Crystal; Space group; Theory; Result
Sr3SiO5; I4/mcm; DFT (r2SCAN); "unit cell volume 509.8 Å³; number of formula units Z 4; volume per atom 14.16 Å³"
Ba2TiNbO6; P4/mmm; DFT (r2SCAN); "cell volume V 133.1 Å³; number of formula units Z 1"
NaLuTe2; P63/mmc; BEEF-vdW; "conventional cell volume 256.5 Å³; number of formula units Z 2"
ZrSnO3; P21/c; hybrid DFT (HSE06); unit-cell volume (Z = 4) 284.8 Å³